Simulation summary

- monoclinic NbAlO4: WC (remark: doubtful) directional harmonic mean hole mass ⟨1/m_h*⟩⁻¹ 3.024 m0
- Al3RhS6 (space group R-3), (11-20) facet, 12.0 Å film: r²SCAN surface formation energy 0.7 J/m²
- PaNaSe2S (space group Cmcm): r2SCAN+rVV10 mean atomic volume 26 Å^3/atom
- PbTl2Te2 (space group R-3m): HSE06+D3 calculated bandgap energy 0.6 eV
- Rh4YSi2 (space group Pnma): r²SCAN bulk modulus 196 GPa
- ZrSrF6 (space group Fm-3m): r²SCAN min. optical phonon freq. at Γ (imag. as negative) 21.61 cm^-1, relative permittivity ε_r (electronic contribution, averaged over directions) 1.840, zero-frequency electronic refractive index (directional average) 1.356, birefringence (n_e − n_o) 0.000
- BiAg3O3 (space group I4_1), Sn_Bi center, site 8b at 0.1 0.78 0.63: HSE06 (+1/-1) thermodynamic transition level above the valence band edge 1.48 eV, (+1/-1) thermodynamic transition level below the conduction band edge 1.14 eV
- LiNaK2S2 (space group P-4m2): PET-MAD-S 1.6 (machine-learned potential) modulus of rigidity (Hill average) 14.49 GPa, Young's modulus (Voigt–Reuss–Hill average) 37.05 GPa, c11 52.39 GPa, c12 11.05 GPa, c13 21.25 GPa, c33 39.43 GPa
- F-43m AlAs(110)/Pnma SrZnO2(100): r2SCAN+rVV10 interfacial work of separation 0.972 J/m², closest atomic contact across the interface 1.75 angstrom, interface dipole barrier 1.35 eV
- BaMn2As2 (space group I4/mmm), (001) surface: r2SCAN+rVV10 surface formation energy 0.8 J/m²
- Hf2Ni3AuAl2 (space group P3m1): r²SCAN occupation n_5d per Hf atom 3.1, occupied Hf 5d band center relative to the Fermi level -2.72 eV, occupation n_3d per Ni atom 8.8, occupied Ni 3d band center relative to the Fermi level -2.23 eV, occupation n_5d per Au atom 9.4, occupied Au 5d band center relative to the Fermi level -5.99 eV
- AlMn5Ti4 (space group P4/mmm): r²SCAN real permittivity ε′ at 633 nm 2.3, imaginary relative permittivity (2nk) at 633 nm 15
- NaBO4H4 (space group P2_1/c): r2SCAN+rVV10 V_zz at the Na nucleus -0.64 ×10²¹ V/m², EFG asymmetry parameter η at the Na site 0.78, modulus of the sodium nuclear quadrupole coupling e²Qq/h 1.60 MHz, highest NQR transition frequency for Na 0.879 MHz, V_zz at the B nucleus -0.198 ×10²¹ V/m², EFG asymmetry parameter η at the B site 0.85
- monoclinic Mo3Gd2O12: derived from displacements and Berry phases for the dielectric response (r2SCAN+U) wavenumber of the lowest infrared-active vibration 104 cm^-1
- Ag3OsBr2Cl6 (space group C2/m): HSE06 calculated minimum direct energy gap 0.63 eV
- Ga2Ca5Sb6 (space group Pbam), Sn_Sb center, site 4h at 0.02 0.4 0.5, in the growth that favours it most: r2SCAN+rVV10 with HSE06 band edges defect formation energy with E_F halfway between the VBM and CBM 0.30 eV
- cubic pyrochlore Y2Ge2O7, temperature: 300: Boltzmann equation in r2SCAN Tr(κ_L)/3 at room temperature from DFT (r2SCAN) and the Boltzmann transport equation 7.69 W/mK, lattice contribution to the thermal conductivity along the least conducting axis at room temperature, calculated by solving the BTE with the r²SCAN functional 7.69 W/mK, κ_L,max/κ_L,min at room temperature (r2SCAN, BTE) 1.00, ⟨Γ/ω⟩ (phonon BTE, r2SCAN, 300 K) 2.32 %, ratio of coherence conductivity κ_c to total lattice thermal conductivity κ_L at room temperature (BTE with the r2SCAN functional) 7.63 %
- Na2ZnPO5H (space group P2_1/c): r²SCAN E_above_hull 0.0 meV atom⁻¹, cohesive energy E_c 4.44 eV/atom, mass density 3.16 g/cm³
- ordered SrSn0.5Ge0.5 (space group P2_1/m): r²SCAN bulk modulus 39 GPa
- RhIr4Nb5 (space group P4/mmm): PET-MAD-S 1.6 (machine-learned potential) bulk modulus 229 GPa
- Ac2NaCsO4 (space group Cmcm): r²SCAN density of states effective mass for electrons 1.0 m0, effective density of states at the conduction band edge at room temperature 2.6e+19 per cm³, energy difference between the first and second conduction bands 0.27 eV, m_h 4.2 m0, hole DOS effective mass 6.3 m0, effective DOS N_v (T = 300 K) 3.9e+20 per cm³
- SrCa3Te4 (space group Cmmm), (010) surface, ending in SrCaTe2 over Ca2Te2, from the bulk band edges: r2SCAN+rVV10 surface ionization energy 4.6 eV
- MnZn3Se4 (space group P-43m): r²SCAN T_N 9.8 K, mean-field estimate of the ordering temperature 21 K, Θ_CW -62 K, energy span of the magnon dispersion 4.0 meV, maximum magnon velocity 3.4 km s⁻¹, minimum magnon velocity v_min 0.87 km s⁻¹
- Pd12Au3Al (space group P4/mmm): HSE06 calculated bandgap energy 0.0 eV